| Compound | Space group | System | Method | Remark | Result |
|---|---|---|---|---|---|
| europium aluminum hydride Eu2AlH7 | C2/c | - | r2SCAN | - | convex hull distance ΔE_hull 0.0 meV atom⁻¹; cohesive energy of the solid 2.94 eV atom⁻¹; crystallographic density D_x 5.05 g/cc |
| Sr5La3Mn4W4O24 | P1 | - | r2SCAN+U | - | average net Bader charge per Sr atom 1.63 e; average net Bader charge per La atom 2.15 e; average net Bader charge per Mn atom 1.55 e; average net Bader charge per W atom 2.90 e; average net Bader charge per O atom -1.35 e |
| Mg-Zr-Ir-Al compound MgZrIrAl | F-43m | - | r2SCAN | - | modulus of rigidity 67.5 GPa; Young's modulus E 176 GPa; transverse contraction ratio 0.30; crystallographic density D_x 8.39 g/cc; bulk modulus B 150 GPa; universal anisotropy index A^U 1.4 |
| CrZn8 | I4/mmm | - | r2SCAN | - | dip position in the reflection spectrum 410 nm; R at the reflectance dip 60 % |
| Mn-Rh-Ni-Ga compound MnRhNiGa | F-43m | (1 1 0) slab, 6.2 Å slab | HSE03 | doubtful: it includes the strain energy of another functional's geometry | surface energy γ 1.7 J/m^2 |
| Y-Ni-Zn compound Y4Ni3Zn | Pmm2 | - | r2SCAN | - | minimum Ni–Zn interatomic distance 2.57 Å; closest Ni–Ni contact distance 2.58 Å; minimum Y–Ni interatomic distance 2.79 Å |
| ordered Sr0.5Ca0.5Te | P63/mmc | - | r2SCAN+rVV10 | - | elastic constant C11 64.3 GPa; elastic constant C12 23.8 GPa; elastic constant C13 23.4 GPa; elastic constant C33 75.1 GPa; elastic constant C44 25.2 GPa |
| C40H26K2O8 | C2/c | - | HSE06 | - | theoretical direct gap E_g^dir 3.36 eV; theoretical E_g^SOC 3.35 eV |